Computed values

InGa2Sb2 (space group No. 164) by PBEsol → ρλ along the c-axis 20.96 10⁻¹⁶ Ω m²
WMoS4 (space group Amm2), W vacancy, in the growth that favours it most by r2SCAN+rVV10 with HSE06 band edges (remark: further charges may be stable) → defect formation energy at the valence band maximum (q = -4) 8.52 eV
Pm-3m YZn(100) on Fm-3m BaTe(100) by r2SCAN+rVV10 with HSE06 band edges (remark: this method failed a lab check: a barrier's change between two metals on one substrate) → electron Schottky barrier 0.0453 eV, hole Schottky barrier 2.00 eV
Al5NiSc3 (space group No. 189) by r²SCAN → worst-axis ρ0λ 25.9 ×10⁻¹⁶ Ω m²
AlGa6YN8 (space group No. 111) by WC → volume 12 Å³ per atom
Sr2LaRuO6 (space group C2/m) by r2SCAN shifted to the HSE06 gap → RI (long-wavelength limit) 2.19, electronic part of the relative permittivity (εel) 4.82, real refractive index (589 nm) 2.31, zero-frequency electronic birefringence Δn(0) 0.033, 589 nm birefringence 0.047, optical absorption edge at 1 μm⁻¹ (direct transitions only) 3.00 eV
GaAuSr (space group No. 187) by r²SCAN → closest Au–Ga contact distance 2.63 Å, closest Sr–Au contact distance 3.36 Å
Sr2CuAs2O8 (space group No. 12) by r²SCAN → ω_max 931 cm^-1, highest long-wavelength LO phonon frequency ωLO 919 cm^-1, average phonon frequency 360 cm^-1, Debye temp. (from avg. phonon frequency) 690 K, largest gap in the vibrational density of states (VDOS) 199 cm^-1, vibrational zero-point energy 66.9 meV atom⁻¹